Simulation summary

* Ca7CrTa32O88 (C2): DFT-HSE06 calculated energy gap 3.31 eV
* Mg₅NiO₆ (C2/m, #12): HISS calculated energy gap 6.47 eV
* Ca₃Si₂O₇ (P2₁/c, #14): DFT-HSE06 calculated energy gap 6.17 eV
* CSe2 (P42/mnm), +0.75% shear strain between [110] and [001]: HSE06+D3 calculated energy gap 3.26 eV